Calculated properties

| formula | space group | method | volume of the conventional unit cell (2 atoms) [Å³] |
|---|---|---|---|
| hcp Mg | P63/mmc | EAM (force field) | 46.19 |